Computed values

Formula & Symmetry & Functional & Remark & Result \\
\hline
NaLi$_{3}$Au$_{4}$Br$_{8}$ & R-3m, No. 166 & PBEsol+D3 & doubtful: it relaxed to a cell whose proportions differ from the given one's by over 8% & unit cell volume (hexagonal axes) 1154 Å³; number of formula units Z 3 \\
Mn$_{2}$ClF$_{3}$ & Imm2, No. 44 & r2SCAN+U & - & unit-cell volume 187.1 Å³; number of atoms in the cell 12 \\
Si & Ia-3, No. 206 & Tersoff (force field) & - & unit cell volume (16 atoms) 293.4 Å³; volume per atom 18.34 Å³ \\
NiCu & P-6m2, No. 187 & WC & - & unit cell volume (Z = 1) 21.63 Å³ \\